Q: What does r²SCAN + spin-orbit coupling give for Ag4Ge2HgS7 [Cc, no. 9]?
A: The magnitude of the valence-band spin splitting is 6 meV and the spin-orbit-induced spin splitting in the conduction band is 0.00 meV.

Q: What does r²SCAN+rVV10 give for rock-salt SbY [Fm-3m, no. 225]?
A: The αV/3 at 100 K is 7.2 ppm/°C, the αV/3 at 200 K is 9.2 ppm/°C, the αV/3 at 300 K is 9.7 ppm/°C, the αV/3 at 400 K is 9.8 ppm/°C, the αV/3 at 500 K is 9.9 ppm/°C and the αV/3 at 700 K is 9.9 ppm/°C.

Q: What does r²SCAN give for B12BaH12 [P31c, no. 159]?
A: The formation energy per atom is -0.40 eV/atom.

Task: estimate the r²SCAN+rVV10 result for Cs4H6Zn [Cm, no. 8].
Answer: b-axis hole effective mass 1.7 m₀, hole effective mass mh* at 2° from [001] 4.3 m₀ and hole eff. mass (2° from bc-plane normal) 24 m₀

Q: What does HSE give for vacancy-mediated indium diffusion on the hafnium sublattice in polar orthorhombic HfO2 (q=-5) (remark: The guest and the vacancy have formal charges of one sign, so they may repel, and be kept together only by the definition; The r2SCAN search in 96 sites also met a path whose top is at only about 2.2 eV; this method missed its lab check)?
A: The migration barrier in the (0 1 0) plane is 2.77 eV.

Task: estimate the r²SCAN result for the (211) surface of ZrNiIr [Imma] (no spin).
Answer: surface energy γ 2.23 J/m²

Q: What does r²SCAN with HSE06 band edges give for Ag vacancy in K2AgSb3O9 [Pn-3] (remark: further charges may be stable)?
A: The ε(0/−1) − Ev is 1.22 eV and the Ec − ε(0/−1) is 1.70 eV.

Q: What does r²SCAN give for Ba2PdSn6 [P-3m1, no. 164]?
A: The number of electrons in occupied 5p states per Sn atom is 2.8 and the centre of gravity of the occupied Sn 5p states with respect to the Fermi energy is -2.70 eV.